Calculated properties

| compound | space group | theory | result |
|---|---|---|---|
| monoclinic MnMoSCl3 | Pm | r2SCAN+U | mass density 3.50 g/cm^3; formation energy with respect to competing phases 27 meV atom⁻¹ |
| hexagonal RaCa(CO3)F2 | P6_3/mmc | DFT-r2SCAN | mass density 5.35 g/cm^3; formation energy with respect to competing phases 14 meV atom⁻¹; cohesive energy per atom 5.75 eV atom⁻¹ |